First-principles data

formula, space group, theory, remark, result
hexagonal CeCo3B2, "P6/mmm, #191", RPBE, -, total spin moment 0.00 μB per formula unit
tetragonal Cd2GeSiAs4, "I-4, #82", r²SCAN, -, magnetic moment 0.00 μB/formula unit
cubic WFe2, "Fd-3m, #227", LDA, -, net magnetic moment 2.01 μB/formula unit
tetragonal Sc11Ge10, "I4/mmm, #139", r²SCAN, -, magnetic moment 0.00 μB per formula unit
monoclinic PdSi31B16P16, "C2, #5", r²SCAN, -, net moment 2.00 μB/formula unit
AuCu3-type UPb3, -, GGA-PBEsol, -, net moment 0.00 μB per formula unit
La24ScIn7O48, Cm, r2SCANh, -, net magnetic moment per formula unit 0.00 μB
rhombohedral CuPaCl6, "R-3, #148", GGA-PBEsol, -, magnetic moment 0.00 μB per formula unit
trigonal NiB2O4F, "P32, #145", PBE+U, another spin order may be lower, net magnetic moment 1.50 μB per formula unit
B20 CoSi, -, r2SCAN-L, -, magnetic moment 0.00 μB/formula unit
CaTi2O4, I41/a, r2SCAN+U, -, total magnetic moment 0.00 μB/formula unit
hexagonal RbMnVO4, "P63, #173", r2SCAN+U, -, net moment 2.50 μB/formula unit